Simulation summary

According to r2SCAN, C₃N₆Y₂ (space group R3̄c) has an average Y Bader charge of 2.25 e, an average C Bader charge of 1.82 e and an average N Bader charge of -1.66 e.
At the r2SCAN+rVV10 level, AuLaS₂ (space group C2/m) shows an elastic stiffness constant C46 of -2.8 GPa.
According to r2SCAN, Ba₂Cu₂S₅U (space group C2/m) (T = 300 K) has a κ_L of 2.2 W m⁻¹ K⁻¹, a phonon thermal conductivity of the isotopically pure crystal of 2.2 W m⁻¹ K⁻¹, a phonon thermal conductivity for a grain size of 100 nm of 1.6 W m⁻¹ K⁻¹, a phonon thermal diffusivity of 1.3 mm²/s, a C_V per unit volume of 1.66 MJ/(m³ K) and a specific-heat-weighted anharmonic phonon linewidth in percent of frequency of 3.0.
According to r2SCAN, CaO₁₀V₄ (001) (space group Pmm2) (terminated by 2 O, with 2 V beneath and, on the other side, terminated by 2 O, with Ca beneath) has an average surface energy of the two slab faces of 0.55 J/m² and a mean tensile surface stress averaged over in-plane directions of 0.8 N/m.
At the LDA level, GeMnSc (001) (space group P4/nmm) (t_film = 6.7 Å) (remark: doubtful: it includes the strain energy of another functional's geometry) shows a surface energy of 1.13 J/m².
At the HSE06 level, the (100) surface of HoCuS2 (space group Pnma) (ending in S over Ho, from the bulk band edges) (remark: 4f levels left out) shows a CBM depth below vacuum of 3.65 eV.
According to r2SCAN, Ga₂Ge₄Sr₃ (space group C2/m) has an elastic stiffness constant C11 of 71.0 GPa, an elastic stiffness constant C12 of 42.7 GPa, an elastic stiffness constant C13 of 23.4 GPa, an elastic stiffness constant C22 of 113 GPa, an elastic stiffness constant C23 of 20.2 GPa and an elastic stiffness constant C33 of 99.8 GPa.
According to PBEsol, Co3Ga2 (space group R-3m) has a maximum magnetic moment on an individual atom of 1.27 μ_B, a magnetization of 0.66 T, an unsigned degree of spin polarisation at E_F of 54 % and an energy of the lowest non-ferromagnetic order relative to the ferromagnetic state of 38 meV per magnetic atom.
At the r2SCAN+rVV10 level, HgNpS₅Sr₂ (space group Cmc2₁) shows a distance to the convex hull of 16 meV atom⁻¹, an E_coh of 4.54 eV atom⁻¹, a density ρ of 5.83 g/cm3 and a formation energy with SOC of -1.775 eV atom⁻¹.
At the r2SCAN+rVV10 level, Ge₃Hf₃Ta₂ (101̄1) (space group P6₃/mcm) shows a surface energy of 2.45 J/m².
At the r2SCAN level, ordered AgIn₀.₅Ga₀.₅ (space group R3m) shows a bulk modulus of 74 GPa.
At the LDA level, NbCo2Cu3Al2 (space group P3m1) shows a density of electronic states g(E) within roughly 0.2 eV on either side of the Fermi level of 0.671 states/eV per atom.
At the r2SCAN with HSE06 band edges level, the point defect B_C in CN₄Si₂ (space group Aea2) (remark: further charges may be stable) shows a PL band width W(300 K) for electron capture by the 0 state of 0.62 eV.
At the r2SCAN+U+rVV10 level, Cs2RbMn2Br7 (space group I4/mmm) shows a 4p-projected electron count per Br site in the occupied bands of 5.7 and a DOS-weighted average of E − E_VBM over occupied Br 4p states of -1.42 eV.
At the r2SCAN level, Ba3Ga2Al3 (space group Cmcm) shows a NN Ga–Al separation of 2.64 Å and a NN Ba–Ga separation of 3.43 Å.
At the r2SCAN level, IMo₃S₃ (space group R3̄) shows a density ρ of 5.80 g/cm3.